We ran r2SCAN with HSE06's shift on Ge16Sb13Te42Se29 glass (remark: a learned potential made the glass) and found that its index of refraction at 1550 nm is 3.608.
When As18Se82 glass is calculated with r2SCAN with HSE06's shift (remark: a learned potential made the glass), the index of refraction at 1550 nm is 2.731.
We ran r2SCAN with HSE06's shift on Ge20Si31Te49 glass (remark: a learned potential made the glass) and found that its index of refraction at 1550 nm is 3.676.
When Ge43Te17S40 glass is calculated with r2SCAN with HSE06's shift (remark: a learned potential made the glass), the index of refraction at 1550 nm is 3.181.
When amorphous In14Te86 is calculated with r2SCAN with HSE06's shift (remark: a learned potential made the glass), the index of refraction at 1550 nm is 4.741.
We ran r2SCAN with HSE06's shift on Ge30Te40Se30 glass (at.%) (remark: a learned potential made the glass) and found that its index of refraction at 1550 nm is 3.467.
When Ge30Si11Te51S8 glass is calculated with r2SCAN with HSE06's shift (remark: a learned potential made the glass), the index of refraction at 1550 nm is 3.835.
When Ge17Si41Te42 glass is calculated with r2SCAN with HSE06's shift (remark: a learned potential made the glass), the index of refraction at 1550 nm is 3.745.
We ran r2SCAN with HSE06's shift on Ge22As42Se36 glass (remark: a learned potential made the glass) and found that its index of refraction at 1550 nm is 3.355.
When As43Te57 glass is calculated with r2SCAN with HSE06's shift (remark: a learned potential made the glass), the index of refraction at 1550 nm is 4.452.
We ran r2SCAN with HSE06's shift on Ga9Ge31Te27Se33 glass (remark: a learned potential made the glass) and found that its index of refraction at 1550 nm is 3.557.
When Ge11Te71Se18 glass is calculated with r2SCAN with HSE06's shift (remark: a learned potential made the glass), the index of refraction at 1550 nm is 4.293.